Crystal	Symmetry	Case	Method	Splitting of the conduction edge between the spins by G0W0 from r2SCAN [eV]	Splitting of the valence edge between the spins by G0W0 from r2SCAN [eV]
MgCrVO4	Imma	start: r²SCAN	G0W0 from r2SCAN	1.00	1.03